DFT results

When orthorhombic CoPt (No. 38) is calculated with PBEsol+DMFT, the γ is 43.98 mJ/(mol K²).